## BBa$_{4}$Mn$_{3}$O$_{10}$ [Amm2], T/K = 300
r²SCAN+U results
cubic forces at classical thermal displacements percent of harmonic: 15
four phonon percent of heat carrying phonons scattering: 22
tunnelling percent of conductivity: 30

## calcite-type BInO$_{3}$, T/K = 300
r²SCAN results
cubic forces at classical thermal displacements percent of harmonic: 14
four phonon percent of heat carrying phonons scattering: 4
tunnelling percent of conductivity: 2

## Ba$_{2}$MnO$_{6}$Zr [Fm$\bar{3}$m], T/K = 300
r²SCAN+U results
cubic forces at classical thermal displacements percent of harmonic: 13
four phonon percent of heat carrying phonons scattering: 4
tunnelling percent of conductivity: 3

## BaMnO$_{6}$Pt [P312], T/K = 300
r²SCAN results
cubic forces at classical thermal displacements percent of harmonic: 15
four phonon percent of heat carrying phonons scattering: 8
tunnelling percent of conductivity: 3

## pyrite-type N$_{2}$Si, T/K = 300
r²SCAN results
cubic forces at classical thermal displacements percent of harmonic: 8
four phonon percent of heat carrying phonons scattering: 2
tunnelling percent of conductivity: 0.00

## SbSiTe3 [R-3], at a temperature of 300 K
r²SCAN+rVV10 results
cubic forces at classical thermal displacements percent of harmonic: 18
four phonon percent of heat carrying phonons scattering: 7
tunnelling percent of conductivity: 5

## defect chalcopyrite CdGa$_{2}$Se$_{4}$, T/K = 600
r²SCAN+rVV10 results
cubic forces at classical thermal displacements percent of harmonic: 26
four phonon percent of heat carrying phonons scattering: 17
tunnelling percent of conductivity: 4

## orthorhombic BaGeO$_{3}$, T/K = 300
r²SCAN results
cubic forces at classical thermal displacements percent of harmonic: 17
four phonon percent of heat carrying phonons scattering: 14
tunnelling percent of conductivity: 18

## BaMnS$_{2}$ [Cmcm], T/K = 300
r²SCAN+rVV10 results
cubic forces at classical thermal displacements percent of harmonic: 20
four phonon percent of heat carrying phonons scattering: 22
tunnelling percent of conductivity: 8

## K$_{3}$S$_{4}$V [Pnma], T/K = 300
r²SCAN+rVV10 results
cubic forces at classical thermal displacements percent of harmonic: 20
four phonon percent of heat carrying phonons scattering: 24
tunnelling percent of conductivity: 48

## CrPS$_{4}$ [C2/m], T/K = 300
r²SCAN+rVV10 results
cubic forces at classical thermal displacements percent of harmonic: 15
four phonon percent of heat carrying phonons scattering: 6
tunnelling percent of conductivity: 1

## CaMnO$_{6}$Te [P312], T/K = 300
r²SCAN+U results
cubic forces at classical thermal displacements percent of harmonic: 13
four phonon percent of heat carrying phonons scattering: 4
tunnelling percent of conductivity: 1

## Ba2RuH6 [Fm-3m], at 300 K
r²SCAN results
cubic forces at classical thermal displacements percent of harmonic: 19

## NdO$_{3}$Ti [Pnma], T/K = 300
r²SCAN+U results
cubic forces at classical thermal displacements percent of harmonic: 15
four phonon percent of heat carrying phonons scattering: 4
tunnelling percent of conductivity: 9

## ordered Mg$_{0.75}$Zn$_{0.25}$Se [P$\bar{4}$3m], T/K = 300
r²SCAN+rVV10 results
cubic forces at classical thermal displacements percent of harmonic: 21
four phonon percent of heat carrying phonons scattering: 16
tunnelling percent of conductivity: 1

## SnGeO4 [I41md], at 600 K
r²SCAN results
cubic forces at classical thermal displacements percent of harmonic: 17
four phonon percent of heat carrying phonons scattering: 9
tunnelling percent of conductivity: 10